epsilon-ditungsten carbide | r²SCAN | average W vibrational frequency ωav 139 1/cm | average C vibrational frequency ωav 656 1/cm
intermetallic SrPt₂InSn (space group P2₁/m, #11) | r²SCAN | Pt 5d electron count per atom (filled states) 9.2 | centroid of the occupied Pt 5d PDOS (EF = 0) -3.25 eV | In 5s electron count per atom (filled states) 1.4 | centroid of the occupied In 5s PDOS (EF = 0) -5.79 eV | In 5p electron count per atom (filled states) 2.2 | centroid of the occupied In 5p PDOS (EF = 0) -2.98 eV
HgAsP (space group R3m, #160), (112̄0) surface, 3.5 Å thick layer | HSE06 | vacuum work function 4.34 eV
RbSc(SO4)2 (space group P-3m1), electrons | r²SCAN with spin–orbit coupling | maximum PF/τ at 300 K 6.3 ×10¹⁰ W/(m K² s) | maximum PF/τ at 600 K 14 ×10¹⁰ W/(m K² s) | maximum PF/τ at 900 K 27 ×10¹⁰ W/(m K² s)
intermetallic Rb₃Na₄Au₄ (space group Immm, #71) | r²SCAN | density of states at the Fermi level with spin-orbit coupling 0.35 per eV per atom
Na₄C₄P₃N (space group Amm2, #38) | r²SCAN | conduction-band effective mass 1.33 m0
Re₂O₅(SO₄)₂ (space group Pbcm, #57) | HSE06 | calculated single-layer band gap 3.72 eV
CaIn2O4 (space group Pnma) | r²SCAN | G-modulus 70.5 GPa | elastic modulus 183 GPa | Poisson's ratio 0.30 | volumetric mass density 6.30 g cm⁻³ | inverse volume compressibility 148 GPa | universal elastic anisotropy (AU) 0.19
potassium bismuth tin sulfide (KBiSnS₃) (space group P2₁/m, #11) | r²SCAN+rVV10 shifted to the HSE06 gap | calculated offset of the absorption onset above the band gap 0.31 eV | direct absorption onset at α = 10 μm⁻¹ 2.87 eV | linear absorption coefficient (direct transitions, 589 nm) 0.00 per μm | ideal PCE at 0.5 μm absorber thickness (direct transitions only) 15.7 %
Cu₂Mg(PO₄)₂ (space group P1, #1) | r²SCAN | elastic constant C11 183 GPa | elastic constant C12 67.0 GPa | elastic constant C13 64.9 GPa | elastic constant C22 134 GPa | elastic constant C23 59.2 GPa | elastic constant C33 189 GPa
indium gallium antimonide (InGa₂Sb₃) (space group Cc, #9), calculated at 600 K | r²SCAN+rVV10 | median mean free path Λ of thermal energy carriers 150 nm | median velocity of the phonons responsible for heat conduction 2.2 km s⁻¹ | median relaxation time τ of the heat carriers 70 ps
CsGaTe2 (space group C2/c), (001) surface, ending in 2 Te over Cs | r²SCAN+rVV10 | surface energy σ 0.22 J m-2
intermetallic LaPtCu₄ (space group F4̄3m, #216) | r²SCAN | L* value 74 | colour parameter a* 2 | CIE 1976 b* coordinate -8 | C* (CIELAB color) 9
sodium strontium indium chloride (NaSr₂InCl₈) (space group P2/m, #10) | r²SCAN+rVV10 | electron density-of-states effective mass 0.98 m0 | conduction band effective density of states Nc at 300 K 2.4e+19 cm^-3 | energy offset of the second conduction band from the first 2.31 eV | mh 9.1 m0 | valence band DOS mass 8.5 m0 | valence band effective density of states Nv at 300 K 6.3e+20 cm^-3
SrCu3Pd4O12 (space group Im-3) | r²SCAN | G-modulus 59.6 GPa | elastic modulus 163 GPa | Poisson's ratio 0.37 | volumetric mass density 7.05 g cm⁻³ | inverse volume compressibility 205 GPa | universal elastic anisotropy (AU) 0.03
V₄O₇F₅ (space group P1, #1) | r²SCAN+U | formation energy from the elements -2.57 eV/atom
Al₅P₂AsSb₂ (space group R3m, #160) | PBEsol | V/N 24.2 Å³/atom
potassium cadmium thallium chloride (KCdTlCl₆) (space group P312, #149) | HSE06 | lowest zone-centre optic mode frequency (negative when imaginary) 46.50 1/cm
silver magnesium indium selenide (AgMg₂InSe₄) (space group Cm, #8) | r²SCAN with spin–orbit coupling (remark: The undoped crystal's own electrons and holes change the coefficient by 10 μV/K or more up to 10¹⁸ per cm³ at 600 K and up to 10¹⁹ at 900 K, and the second set's often at heavier doping and lower temperature too. Those values, of which some even have their sign reversed, hang on the gap, and on giving electrons and holes the same relaxation time. r2SCAN usually makes a gap too narrow. HSE06 gives these bands a gap of 1.15 eV) | undoped Seebeck coefficient along the best-conducting direction at 600 K -126 μV K⁻¹ | undoped Seebeck coefficient along the best-conducting direction at 900 K -77 μV K⁻¹ | thermoelectric power of the undoped crystal along its second-best conducting axis at 600 K -499 μV K⁻¹ | thermoelectric power of the undoped crystal along its second-best conducting axis at 900 K -362 μV K⁻¹ | Seebeck coefficient α without doping (third most conductive axis, T = 600 K) -550 μV K⁻¹ | Seebeck coefficient α without doping (third most conductive axis, T = 900 K) -385 μV K⁻¹
copper tin phosphide (Cu₄SnP₁₀) (space group R3m, #160), germanium substitutional on phosphorus, Wyckoff site 9b, x = 0.17, y = 0.83, z = 0.33, growth conditions minimizing the defect formation energy | r²SCAN with HSE06 band edges | energy of defect formation with the Fermi level at the gap centre 0.82 eV
strontium silver platinum oxide (Sr₂AgPtO₆) (space group P2₁/c, #14), calculated at 300 K | r²SCAN | lattice thermal conductivity along the a axis within a single 100 nm grain 1.8 W/m·K | lattice thermal conductivity along the b axis within a single 100 nm grain 1.9 W/m·K | intragrain lattice thermal conductivity along c for a grain size of 100 nm 2.1 W/m·K
Zr2SnS3Se3 (space group P3m1) | rev-vdW-DF2 (remark: doubtful: the gap is so narrow that the bands may be crossed or inverted) | calculated band gap 0.09 eV
sodium osmium oxide (Na₃OsO₅) (space group P3₁21, #152) | HSE06 | calculated band gap 1.98 eV
cadmium mercury telluride (Cd₂HgTe₃) (space group C2, #5), neutral mercury-on-tellurium antisite defect (3-fold site), supercell size: 24 atoms | HSE12s | calculated largest energy gap near the Fermi level 0.663 eV | calculated highest occupied to lowest unoccupied eigenvalue gap 0.663 eV